tetragonal AgCdCuSe$_{4}$Si in No. 82
functional: AMSET without the carriers' screening of phonons (r²SCAN's bands fitted to HSE06's, with spin-orbit coupling)
mobility of holes at 300 K by AMSET: 39 cm²/(V s)
peak power factor with holes at 300 K by AMSET: 8.6 μW/(cm K²)
Seebeck coefficient with 10¹⁹ holes per cm³ at 300 K by AMSET: 297 μV/K
peak figure of merit with holes at 300 K for an assumed lattice: 0.19
mobility of holes at 300 K by AMSET along the second-best axis: 40 cm²/(V s)
rate at which polar phonons scatter holes in the pure crystal at 300 K: 55.0 per ps